Task: estimate the DFT (r2SCAN) result for CaIn2O2 (space group Cm).
Answer: density ρ 5.97 g/cm^3, E_hull (compound itself excluded from the hull) 42 meV atom⁻¹, atomization energy per atom 4.39 eV atom⁻¹ and D(EF) 0.13 per eV per atom

Q: What does DFT (r2SCAN) give for cubic Ti2WGa (space group Fm-3m, No. 225)?
A: The density ρ is 9.28 g/cm^3, the E_hull (compound itself excluded from the hull) is 82 meV atom⁻¹, the atomization energy per atom is 5.33 eV atom⁻¹ and the D(EF) is 0.65 per eV per atom.